BaLaBi2Se6 (space group P21/c) | r²SCAN+rVV10 | calculated direct gap E_g,dir with spin-orbit coupling included 0.87 eV
trigonal MgZnSnF6 (space group P312, #149) | r2SCAN | calculated direct gap E_g,dir with spin-orbit coupling included 4.34 eV
triclinic Tl3TiOF5 (space group P1, #1) | r2SCAN | calculated direct gap E_g,dir with spin-orbit coupling included 3.81 eV
orthorhombic IrSbTe (space group Pca21, #29) | r2SCAN | calculated direct gap E_g,dir with spin-orbit coupling included 0.98 eV
monoclinic TlOH (space group P21, #4) | r²SCAN+rVV10 | calculated direct gap E_g,dir with spin-orbit coupling included 2.35 eV
monoclinic Ba2SnF8 (space group C2/m, #12) | r2SCAN | calculated direct gap E_g,dir with spin-orbit coupling included 5.39 eV
tetragonal RaSrCl4 (space group P4/mmm, #123) | r²SCAN+rVV10 | calculated direct gap E_g,dir with spin-orbit coupling included 5.52 eV
monoclinic Li2ThTe3 (space group C2/m, #12) | r²SCAN+rVV10 | calculated direct gap E_g,dir with spin-orbit coupling included 1.58 eV
AgAuCl2 (space group C2/m) | r²SCAN+rVV10 | calculated direct gap E_g,dir with spin-orbit coupling included 2.64 eV
Na8HfSb4 (space group Fd-3m) | r²SCAN+rVV10 | calculated direct gap E_g,dir with spin-orbit coupling included 1.53 eV
monoclinic In4SnS7 (space group Pc, #7) | r²SCAN+rVV10 | calculated direct gap E_g,dir with spin-orbit coupling included 2.21 eV
tetragonal MgGa2Te4 (space group I-42m, #121) | r²SCAN+rVV10 | calculated direct gap E_g,dir with spin-orbit coupling included 0.72 eV
Tl5PS4F2 (space group Amm2) | r²SCAN+rVV10 | calculated direct gap E_g,dir with spin-orbit coupling included 1.83 eV
tetragonal Rb2TiI2Cl4 (space group I4/mmm, #139) | r²SCAN+rVV10 | calculated direct gap E_g,dir with spin-orbit coupling included 1.33 eV
tetragonal LaBi2O4Br (space group P4/mmm, #123) | r2SCAN | calculated direct gap E_g,dir with spin-orbit coupling included 2.05 eV
rhombohedral Cu3VTeS3 (space group R3m, #160) | r2SCAN | calculated direct gap E_g,dir with spin-orbit coupling included 1.35 eV
monoclinic Cu2ZnSiTeS3 (space group Cm, #8) | r2SCAN | calculated direct gap E_g,dir with spin-orbit coupling included 1.19 eV
K5CuPoO2 (space group P4/mmm) | r²SCAN+rVV10 | calculated direct gap E_g,dir with spin-orbit coupling included 1.23 eV
monoclinic C6H14Cl2N2O2Pt (space group Pc, #7) | r²SCAN+rVV10 | calculated direct gap E_g,dir with spin-orbit coupling included 2.94 eV
tetragonal Ra3In2O5F2 (space group I4/mmm, #139) | r2SCAN | calculated direct gap E_g,dir with spin-orbit coupling included 2.74 eV
monoclinic Hf2Rh2SbAs (space group Pm, #6) | r2SCAN | calculated direct gap E_g,dir with spin-orbit coupling included 1.07 eV
monoclinic RbAcSnS4 (space group P21/m, #11) | r²SCAN+rVV10 | calculated direct gap E_g,dir with spin-orbit coupling included 2.72 eV
tetragonal K2SnCl6 (space group P4/mnc) | r²SCAN+rVV10 | calculated direct gap E_g,dir with spin-orbit coupling included 3.15 eV
monoclinic LiSbP4O12 (space group C2/c, #15) | r2SCAN | calculated direct gap E_g,dir with spin-orbit coupling included 5.18 eV